| Crystal | Space group | System | Method | Remark | Result |
|---|---|---|---|---|---|
| Bi2BrNdO4 | P4/mmm, no. 123 | Bi(Nd) defect | HSE06 | further charges may be stable; 4f levels left out | (2+/0) CTL above the VBM 0.46 eV; (2+/0) CTL below the CBM 1.68 eV |
| Mg2Si | Fm-3m, no. 225 | H(i) defect | r2SCAN with HSE06 band edges | further charges may be stable | (+/-) CTL above the VBM 0.52 eV; (+/-) CTL below the CBM 0.05 eV |
| α-Bi2O3 | P21/c, no. 14 | v(O) defect, Wyckoff 4e, x = 0.28, y = 0.2, z = 0.21 | r2SCAN with HSE06 band edges | further charges may be stable | (2+/0) CTL above the VBM 2.12 eV; (2+/0) CTL below the CBM 1.25 eV; (0/2-) CTL above the VBM 2.71 eV; (0/2-) CTL below the CBM 0.66 eV |
| O11Se2V2 | C2/c, no. 15 | O(i) defect | HSE06 | - | (2+/0) CTL above the VBM 1.82 eV; (2+/0) CTL below the CBM 1.91 eV |
| Al17O21N3 | P1 | N vacancy, site 1a at 0.86 0.09 0.84 | r2SCAN with HSE06 band edges | further charges may be stable | (0/-) CTL above the VBM 5.79 eV; (0/-) CTL below the CBM 0.08 eV |
| wurtzite GaN | P63mc, no. 186 | Mn(Ga)-B(Ga) associate | HSE06 | - | (2+/+) CTL above the VBM 0.64 eV; (2+/+) CTL below the CBM 2.56 eV; (+/0) CTL above the VBM 0.87 eV; (+/0) CTL below the CBM 2.33 eV; (0/-) CTL above the VBM 1.65 eV; (0/-) CTL below the CBM 1.55 eV |
| In6O12W | R-3, no. 148 | v(In) defect | r2SCAN with HSE06 band edges | - | (3+/2+) CTL above the VBM 0.58 eV; (3+/2+) CTL below the CBM 3.12 eV; (2+/+) CTL above the VBM 1.55 eV; (2+/+) CTL below the CBM 2.15 eV; (+/0) CTL above the VBM 1.65 eV; (+/0) CTL below the CBM 2.04 eV |
| monoclinic O2Zr | - | Y(Zr)-Y(Zr) associate | r2SCAN | - | (0/2-) CTL above the VBM 0.35 eV |